First-principles data

Task: estimate the DFT-HSE06 result for neutral interstitial Li in tetragonal CuGaSiSe4 (I-4, no. 82) (35 atoms per supercell, pure elements as reference) (remark: doubtful: it includes the strain energy of another functional's geometry).
Answer: E_f 0.11 eV

Task: estimate the PET-MAD-S 1.6 (machine-learned potential) result for cubic ZrNb3N4 (Pm-3m, no. 221).
Answer: atomic volume 11.1 Å^3/atom

Q: What does r²SCAN+U and HSE06 give for triclinic MgFe(CO3)2 (P-1, no. 2)?
A: The static dielectric constant ε_0 is 7.0.

Task: estimate the r²SCAN+rVV10 result for triclinic C4H12F2Ga2N2O8P2 (P-1, no. 2).
Answer: avg. Bader vol. (N) 9.8 Å³, avg. Bader vol. (H) 4.3 Å³, avg. Bader vol. (Ga) 7.7 Å³, avg. Bader vol. (C) 7.5 Å³, avg. Bader vol. (P) 2.7 Å³ and avg. Bader vol. (O) 14.6 Å³